Simulation summary

Calculations on Ba2Sr2AsSbBr2 [P2/m] with DFT (PBEsol) yield a unit cell volume (Z = 1) of 293.4 Å³.

With DFT (PBE), we obtain for Mn2CoZnC [P4/mmm] a unit cell volume (Z = 1) of 55.40 Å³ and a volume per atom of 11.08 Å³.

With DFT (PBEsol), we obtain for B2 AuMn [Pm-3m] (remark: not the ground state) a conventional cell volume of 31.78 Å³, a number of atoms in the cell of 2 and a volume per atom of 15.89 Å³.

With DFT (PBEsol), we obtain for paraelectric LiO3Ta a unit cell volume (hexagonal axes, 30 atoms) of 319.0 Å³.

Calculations on Co3NbSi4 [R3] with HSE06 hybrid DFT yield a cell volume V (hexagonal axes, 24 atoms) of 291.3 Å³.

Calculations on B2LaO6Y [Pmc2_1] with r2SCAN meta-GGA yield a unit-cell volume of 239.0 Å³ and a number of formula units Z of 2.

With r2SCAN+rVV10, we obtain for Li2Hg3PbBi4 [P4mm] a conventional cell volume of 263.2 Å³ and a number of atoms in the cell of 10.

Calculations on ordered Hf0.5Zr0.5TiNbN3 [Amm2] with SevenNet-l3i5 (machine-learned potential) yield a conventional cell volume (24 atoms) of 263.1 Å³.

Calculations on Bi2CsK2O6Sc [P-3] with r2SCAN meta-GGA yield a unit cell volume of 240.5 Å³ and a number of formula units Z of 1.

With r2SCAN meta-GGA, we obtain for Ta2Pt2AlIn [P-4m2] a cell volume V (6 atoms) of 115.1 Å³ and a volume per atom of 19.19 Å³.

Calculations on Se2Sn [Ibam] with r2SCAN+rVV10 yield a conventional cell volume (12 atoms) of 391.2 Å³ and a volume per atom of 32.60 Å³.

With r2SCAN meta-GGA, we obtain for Hf5Ir6Zn [Immm] a volume of the unit cell (Z = 2) of 402.5 Å³.

Calculations on AlB8Mg2Ta [P6/mmm] with r2SCAN+SOC yield a unit cell volume of 109.6 Å³ and a number of atoms in the cell of 12.

Calculations on Fe3HfP2Ti [R3m] with HSE06 hybrid DFT yield a cell volume (hexagonal axes) of 258.8 Å³ and a number of atoms in the cell of 21.

Calculations on ordered SrHf0.5Ti0.5O3 [Amm2] with DFT (PBE) yield a unit cell volume (20 atoms) of 268.1 Å³.

With HSE06 hybrid DFT, we obtain for Al2In2N3P [Cm] a unit cell volume (Z = 2) of 240.1 Å³ and a volume per atom of 15.01 Å³.

With rev-vdW-DF2, we obtain for PbV2O6 [C2/m] a unit cell volume of 512.2 Å³ and a number of atoms in the cell of 36.

Calculations on ordered NbMoS1.5Se2.5 [P3m1] with GFN1-xTB (tight binding) yield a unit-cell volume (12 atoms) of 215.2 Å³.

With DFT (PBEsol), we obtain for MnFe2In3 [P4/mmm] a unit-cell volume (Z = 1) of 96.07 Å³ and a volume per atom of 16.01 Å³.

Calculations on beta-Li3N [P6_3/mmc] with PBE+D4 yield a unit cell volume (8 atoms) of 67.75 Å³.

With DFT (PBEsol), we obtain for Ag2MgSnTe4 [Aem2] a cell volume V (32 atoms) of 1046 Å³.

Calculations on CaMg9Sr2 [R-3m] with r2SCAN meta-GGA yield a unit cell volume (hexagonal axes) of 1043 Å³ and a number of atoms in the cell of 36.

With r2SCAN+U, we obtain for LaO12Sr3V4 [I4/m] a conventional cell volume of 463.2 Å³ and a number of formula units Z of 2.

With r2SCAN meta-GGA, we obtain for NaInSi2O6 [C2/c] a volume of the unit cell of 466.0 Å³, a number of formula units Z of 4 and a volume per atom of 11.65 Å³.